DFT results

Na₂GeBr₃Cl₂I (space group Cm, monoclinic) / PBEsol / unit cell volume: 530.9 Å³ / number of atoms in the cell: 18
BiSnTe₃ (space group R3̄, rhombohedral) / rev-vdW-DF2 / conventional cell volume (hexagonal axes, Z = 6): 1064 Å³ / volume per atom: 35.48 Å³